Simulation summary

With r2SCAN+rVV10, we obtain for PaY2Rb2Se6 (No. 12) a 4p orbital population per Se atom (occupied states) of 4.7 and a centre of gravity of the occupied Se 4p states with respect to the top of the valence band of -3.07 eV.
Calculations on IrZr2Sc (No. 71) with DFT-r2SCAN yield a DOS at the Fermi level of 0.75 per eV per atom.
With r2SCAN with spin–orbit coupling, we obtain for electrons in the conduction band of RhSbAs (No. 14) (remark: The undoped crystal's own electrons and holes change the coefficient by 10 μV/K or more up to 10¹⁹ per cm³ at 600 K and up to 10²⁰ at 900 K, and the second set's often at heavier doping and lower temperature too. Those values, of which some even have their sign reversed, hang on the gap, and on giving electrons and holes the same relaxation time. r2SCAN usually makes a gap too narrow. HSE06 gives these bands a gap of 0.59 eV) a (PF/τ)_max (300 K, abs(S) ≥ 100 μV/K) of 13 ×10¹⁰ W/(m K² s).
With r2SCAN+rVV10, we obtain for Mn4LaSe8 (No. 166) a mean Bader basin volume V_Bader of La of 23.0 Å3, a mean Bader basin volume V_Bader of Mn of 10.9 Å3 and a mean Bader basin volume V_Bader of Se of 32.7 Å3.